First-principles data

compound; symmetry; functional; result
rock-salt SnSe; -; DFT-PBEsol; "unit cell volume 210.4 Å³; number of formula units Z 4"
Ag2Te; No. 11; DFT-PBE; "unit cell volume 1104 Å³; number of formula units Z 6; volume per atom 61.32 Å³"
Rb3As7; No. 11; r2SCAN+rVV10; unit cell volume (20 atoms) 688.4 Å³
Ni8MoV; No. 47; SG4; "unit cell volume 110.8 Å³; number of atoms in the cell 10; volume per atom 11.08 Å³"
Ti2ZnN; R-3m; DFT-r2SCAN; "unit cell volume (hexagonal axes, Z = 3) 155.6 Å³; volume per atom 12.96 Å³"
In3Al2GaP5Bi; No. 8; DFT-PBEsol; "unit cell volume 586.7 Å³; number of atoms in the cell 24; volume per atom 24.45 Å³"
HfPbO3; No. 12; DFT-r2SCAN; unit cell volume (20 atoms) 290.2 Å³
Co2MnY2; No. 71; MACE-MPA-0 (machine-learned potential); "unit cell volume 182.2 Å³; number of atoms in the cell 10"
W2MoVO8; Cmm2; DFT-r2SCAN; "unit cell volume 257.0 Å³; number of atoms in the cell 24; volume per atom 10.71 Å³"
Gd5Si3; P63/mcm; rVV10; unit cell volume (16 atoms) 411.7 Å³
Al6In2AgZn; No. 38; DFT-PBEsol; unit cell volume (Z = 2) 383.6 Å³
Mn2SiO4; No. 70; DFT-r2SCAN; "unit cell volume 624.4 Å³; number of atoms in the cell 56"